Simulation summary

α-Zn2SiO4 | HSE06 | calculated band gap: 4.84 eV [experiment: band gap = 5.4 eV (willemite)]
PaTl2Te3 (space group #12) | r²SCAN+rVV10 | electron mass (along a): 4.4 m_e | electron mass (normal to the ab plane): 7.5 m_e | electron mass (along b): 9.2 m_e